Formula  Symmetry  Theory  Remark  Result
orthorhombic NiCo2RuSi8  Cmmm  CHGNet 0.3.0 (machine-learned potential)  doubtful: it relaxed to a cell whose proportions differ from the given one's by over 8%  unit cell volume 327.3 Å³; number of atoms in the cell 24
orthorhombic Pb2SSe  Pmmm  LAK  -  unit cell volume 475.5 Å³; number of formula units Z 4
SrThAl4  P6/mmm  r2SCAN meta-GGA  -  unit cell volume (Z = 1) 154.5 Å³
orthorhombic Al5InSb6  C222  DFT-LDA  -  unit cell volume (Z = 2) 700.4 Å³
monoclinic Zn3Cd2SeSTe3  Cm  r2SCAN meta-GGA  -  unit cell volume 558.9 Å³; number of formula units Z 2
rhombohedral In4AuAg3O8  R-3m  HSE06 hybrid DFT  -  unit cell volume (hexagonal axes) 710.3 Å³; number of atoms in the cell 48
orthorhombic W2O5  Cmmm  r2SCAN meta-GGA  -  unit cell volume 184.7 Å³; number of formula units Z 2
tetragonal Re2NdSi2B  P4/mmm  r2SCAN meta-GGA  -  unit cell volume 94.98 Å³; number of atoms in the cell 6; volume per atom 15.83 Å³
monoclinic SnGaSr2N  P21/m  r2SCAN+rVV10  -  unit cell volume 252.8 Å³; number of atoms in the cell 10
GaPO4  C2221  MACE-MPA-0 (machine-learned potential)  -  unit cell volume 373.0 Å³; number of atoms in the cell 24
hexagonal FeScGe  P-62m  r2SCAN meta-GGA  -  unit cell volume (9 atoms) 147.2 Å³
hexagonal GaHf4GeC2  P-6m2  r2SCAN meta-GGA  -  unit cell volume 128.1 Å³; number of atoms in the cell 8
rhombohedral W2ZnY2Pb2O12  R-3  SevenNet-l3i5 (machine-learned potential)  -  unit cell volume (hexagonal axes) 758.2 Å³; number of atoms in the cell 57; volume per atom 13.30 Å³
Sn2TiSiO6  R3  r2SCAN+rVV10  -  unit cell volume (hexagonal axes) 429.6 Å³; number of atoms in the cell 30
monoclinic W3NbS2Se6  Pm  GFN1-xTB (tight binding)  -  unit cell volume 216.0 Å³; number of formula units Z 1
orthorhombic WMoO6  Amm2  DFT (PBE)  -  unit cell volume (16 atoms) 230.7 Å³; volume per atom 14.42 Å³